Computed values

Hf2MoPd in P4/mmm, tetragonal was studied in TM, where its volume of the unit cell (Z = 1) equals 71.10 Å³.
Within GFN1-xTB (tight binding), normal spinel magnesium gallate is found to have a cell volume V of 617.5 Å³ and a number of atoms in the cell of 56.
Within r²SCAN, Y2ReFe3 in R-3m, rhombohedral is found to have a unit cell volume (hexagonal axes, Z = 3) of 306.9 Å³.
Zr3RhNi2 in P4/mmm, tetragonal was studied in HSE06, where its unit cell volume (Z = 1) equals 100.5 Å³.
PdNi7Si8 in Cm, monoclinic was studied in PET-OMat-S (machine-learned potential), where its volume of the unit cell (Z = 2) equals 400.0 Å³.
Within PET-OMat-S+D3(BJ) (machine-learned potential), C6N4 (TCNE) in P-43m, cubic is found to have a volume of the unit cell (Z = 2) of 128.8 Å³.
Within HSE06, LaAl2Sn2 in Fmmm, orthorhombic is found to have a volume of the conventional unit cell of 502.0 Å³ and a number of formula units Z of 4.
Within PBEsol, Fe3Mn6GeSi2 in P-3m1, trigonal is found to have a unit cell volume of 129.3 Å³ and a number of atoms in the cell of 12.
SrAuF4 in I4/mcm, tetragonal was studied in r²SCAN, where its volume of the unit cell equals 380.4 Å³ and its number of formula units Z equals 4.
Within HSEsol, Ag13In7Ga7IO28 in P3, trigonal is found to have a unit-cell volume of 733.0 Å³ and a number of formula units Z of 1.
Within r²SCAN, tetragonal thallium indium ditelluride in I4/mcm, tetragonal is found to have a unit cell volume of 545.5 Å³ and a number of formula units Z of 4.
MgHgSn2As4 in I-4, tetragonal was studied in PET-OMat-S (machine-learned potential), where its cell volume equals 467.4 Å³ and its number of atoms in the cell equals 16.
AgAu4Sn in F-43m, cubic was studied in PBEsol, where its cell volume equals 459.6 Å³ and its number of atoms in the cell equals 24.
Within PBEsol, Mg2IrCu3 in R-3m, rhombohedral is found to have a unit cell volume (hexagonal axes, Z = 3) of 258.1 Å³ and a volume per atom of 14.34 Å³.
Within PBEsol, NbGa in I41/amd is found to have a unit-cell volume of 259.5 Å³ and a number of atoms in the cell of 16.
Si2CrMo2N5 in R3m, rhombohedral was studied in PET-OMat-S (machine-learned potential) (remark: not the ground state), where its unit cell volume (hexagonal axes, 30 atoms) equals 271.1 Å³.
Li2ZnS2 in P-4m2, tetragonal was studied in r2SCAN+rVV10, where its conventional cell volume (5 atoms) equals 89.35 Å³.
Within PBE, TaTiHf4Nb2Si8 in Cmmm, orthorhombic is found to have a cell volume V (Z = 2) of 530.4 Å³ and a volume per atom of 16.58 Å³.
L12 NbRh3 was studied in PET-OMat-S (machine-learned potential), where its unit cell volume equals 59.25 Å³ and its number of atoms in the cell equals 4.
wolframite-type nickel(II) tungstate was studied in BEEF-vdW, where its unit cell volume (12 atoms) equals 132.8 Å³.
hexagonal lanthanum(III) oxide in P-3m1, trigonal was studied in r²SCAN, where its conventional cell volume equals 82.15 Å³ and its number of atoms in the cell equals 5.
Within r2SCAN+U+rVV10, BiCrGeO5 in Pbam, orthorhombic is found to have a unit cell volume of 370.2 Å³ and a number of atoms in the cell of 32.
TiMoB in Cmcm, orthorhombic was studied in r²SCAN, where its volume of the conventional unit cell equals 145.8 Å³, its number of atoms in the cell equals 12 and its volume per atom equals 12.15 Å³.
Within r²SCAN, Sc2Zn3Al in Fmmm, orthorhombic is found to have a unit-cell volume of 836.2 Å³ and a number of atoms in the cell of 48.